Simulation summary

[DFT (r2SCAN)] Ga₃Al₂P₂Sb₃ in R3m: conventional cell volume (hexagonal axes) = 759.2 Å³, number of formula units Z = 3
[DFT (r2SCAN)] Cs₂Al₂Sn₃O₁₀ in C2/m: cell volume V (Z = 2) = 454.6 Å³